Calculated properties

r2SCAN gives VB3 (space group #166) an interband ε2 at 0.5 eV of 73, an interband ε2 at 0.75 eV of 51, an interband ε2 at 1 eV of 40, an interband ε2 at 1.25 eV of 37, an interband ε2 at 1.5 eV of 36 and an interband ε2 at 2 eV of 14. r2SCAN gives CaLaMg2Ge2 (space group P-3m1) an interband ε2 at 0.5 eV of 6.2, an interband ε2 at 0.75 eV of 11, an interband ε2 at 1 eV of 14, an interband ε2 at 1.25 eV of 14, an interband ε2 at 1.5 eV of 17 and an interband ε2 at 2 eV of 16.